Ba3Se2Te (P-3m1) by PBEsol+D3 => unit cell volume 220.0 Å³, number of atoms in the cell 6
PdMnSb6 (C2/m) by r2SCAN+rVV10 => unit cell volume 842.9 Å³, number of formula units Z 4, volume per atom 26.34 Å³
Sn3SiC4 (P-43m) by DFT-PBE => unit cell volume 117.8 Å³, number of atoms in the cell 8
CdMnSiO5 (C2/c) by PBE+U => unit cell volume 364.5 Å³, number of atoms in the cell 32
Fe5Co4Pd (P4/mmm) by MACE-MPA-0 (machine-learned potential) => unit cell volume 121.6 Å³, number of atoms in the cell 10, volume per atom 12.16 Å³
CrCl2 (Pnnm) by DFT-PBE => unit cell volume 153.5 Å³, number of formula units Z 2
Zn2Hg2TeSe3 (C2) by r2SCAN+rVV10 => unit cell volume (16 atoms) 428.6 Å³
ordered Na0.5Li0.5Ba (Pm-3m) by DFT-r2SCAN => unit cell volume (16 atoms) 773.0 Å³, volume per atom 48.31 Å³
Zn2CdTe3 (P63mc) by PET-OMat-S (machine-learned potential) => unit cell volume (Z = 2) 381.1 Å³, volume per atom 31.76 Å³
ordered ZnS0.5Se0.5 (R-3m) by PET-OMat-S (machine-learned potential) => unit cell volume (hexagonal axes, 12 atoms) 215.9 Å³, volume per atom 17.99 Å³
CsLiSe (P42/mmc) by DFT-PBEsol => unit cell volume 224.6 Å³, number of atoms in the cell 6
SiSn (Pmma) by DFT-r2SCAN => unit cell volume 107.8 Å³, number of formula units Z 2, volume per atom 26.95 Å³
WSeO6 (P4/mmm) by DFT-PBE => unit cell volume (8 atoms) 114.8 Å³
SnSr3SeS3 (Cm) by DFT-r2SCAN => unit cell volume 453.0 Å³, number of formula units Z 2
ScTlFr2Cl6 (Fm-3m) by r2SCAN+rVV10 => unit cell volume 1326 Å³, number of formula units Z 4, volume per atom 33.15 Å³
InAgAu2 (I4/mmm) by MS1 => unit cell volume (8 atoms) 142.7 Å³